Q: What does r2SCAN+U shifted to the HSE06 gap give for Rb2LiNiF6 (I4/mmm)?
A: The direct absorption onset at α = 1 μm⁻¹ is 3.29 eV, the calculated E$_{onset}$ − E$_{g}$ is 0.23 eV, the direct absorption onset at α = 10 μm⁻¹ is 3.35 eV, the direct optical absorption coefficient α at λ = 589 nm is 0.00 per μm and the theoretical maximum power conversion efficiency of a 0.5 μm thick solar cell from direct absorption is 1.6 %.

Task: estimate the r2SCAN+rVV10 shifted to the HSE06 gap result for PaLaSr$_{2}$P$_{4}$ (#10).
Answer: calculated E$_{onset}$ − E$_{g}$ 0.28 eV, direct absorption onset at α = 10 μm⁻¹ 1.52 eV, direct optical absorption coefficient α at λ = 589 nm 33 per μm and theoretical maximum power conversion efficiency of a 0.5 μm thick solar cell from direct absorption 19.5 %

Task: estimate the r²SCAN result for CuScOSe (P4/nmm).
Answer: formation energy -2.0 eV per atom

Task: estimate the r²SCAN result for olivine-type InLiSiO$_{4}$.
Answer: one-dimensional r.m.s. amplitude of vibration of lithium atoms at 298 K 0.132 Å, one-dimensional r.m.s. amplitude of vibration of indium atoms at 298 K 0.064 Å, one-dimensional r.m.s. amplitude of vibration of silicon atoms at 298 K 0.064 Å and one-dimensional r.m.s. amplitude of vibration of oxygen atoms at 298 K 0.081 Å

Task: estimate the r2SCAN+rVV10 result for PbC$_{4}$NH$_{5}$S$_{2}$ (#2).
Answer: one-dimensional r.m.s. amplitude of vibration of nitrogen atoms at 0 K 0.077 Å, one-dimensional r.m.s. amplitude of vibration of hydrogen atoms at 0 K 0.141 Å, one-dimensional r.m.s. amplitude of vibration of lead atoms at 0 K 0.041 Å, one-dimensional r.m.s. amplitude of vibration of carbon atoms at 0 K 0.063 Å and one-dimensional r.m.s. amplitude of vibration of sulfur atoms at 0 K 0.057 Å

Q: What does r2SCAN+rVV10 with HSE06 band edges give for Fe(110) on top of Sc$_{2}$Si$_{2}$O$_{7}$(111) (thortveitite structure)?
A: The n-type Schottky barrier is 2.04 eV.

Task: estimate the r2SCAN+U result for Mn$_{3}$SbP$_{6}$O$_{24}$ (#146).
Answer: average Bader volume per Mn atom 6.5 Å³, average Bader volume per Sb atom 8.3 Å³, average Bader volume per P atom 2.7 Å³ and average Bader volume per O atom 14.9 Å³

Task: estimate the r2SCAN0 result for In3NbO4 (Imm2).
Answer: calculated direct gap E$_{g}$,dir 3.472 eV

Q: What does mBEEF give for CuNiIrBa (#160) ((0001)-plane biaxial strain: -0.8%)?
A: The mean density of states in a window of roughly ±0.2 eV centred on E$_{F}$ is 0.566 states/eV per atom, the E$_{strain}$ is 2.734 meV per atom and the average in-plane stress (tensile positive) is -2.585 GPa.

Q: What does r²SCAN give for SrCuGe2 (Cmcm)?
A: The free-carrier plasma energy without interband screening is 4.75 eV, the minimum unscreened plasma energy over polarizations is 2.78 eV, the ħω of the lowest plasmon is 13.32 eV, the percentage of solar radiation absorbed by an opaque slab is 44 %, the visible light transmission (VLT) through a 10 nm film is 38 % and the spectral width of the hyperbolic regime is 0.00 eV.

Task: estimate the r²SCAN result for Zn$_{5}$Ca$_{2}$Si$_{3}$ (#99).
Answer: average Bader charge of Ca 1.40 e, average Bader charge of Zn -0.07 e and average Bader charge of Si -0.81 e

Q: What does r²SCAN give for Mn$_{2}$BaAsN$_{2}$ (#2)?
A: The mean atomic volume is 20 Å³ per atom.

Q: What does r²SCAN give for Cu$_{2}$Zr$_{3}$Hf (#123)?
A: The Hf 5d partial density of states at the Fermi level per eV per Hf atom is 0.60, the Zr 4d partial density of states at the Fermi level per eV per Zr atom is 1.05 and the Cu 3d partial density of states at the Fermi level per eV per Cu atom is 0.14.

Q: What does HSE06 with spin–orbit coupling give for hole carriers in AlCsCl$_{4}$ (#62) (remark: The holes are so heavy that they may hop rather than move in bands, which the calculation assumes)?
A: The (PF/τ)_max (300 K) is 7.4 ×10¹⁰ W/(m K² s), the (PF/τ)_max (600 K) is 8.6 ×10¹⁰ W/(m K² s) and the (PF/τ)_max (900 K) is 9.2 ×10¹⁰ W/(m K² s).

Task: estimate the r²SCAN result for Pd$_{3}$La$_{2}$Si$_{5}$ (#72).
Answer: resistivity–mean free path product along the worst axis 42.4 ×10⁻¹⁶ Ω m²

Q: What does r2SCAN+rVV10 with HSE06 band edges give for Si(110) (Fd$\bar{3}$m) covered by HfS$_{2}$(0001) (P$\bar{3}$m1)?
A: The valence band offset E$_{v}$(HfS$_{2}$) − E$_{v}$(Si) is -0.811 eV and the conduction band offset E$_{c}$(HfS$_{2}$) − E$_{c}$(Si) is -0.0805 eV.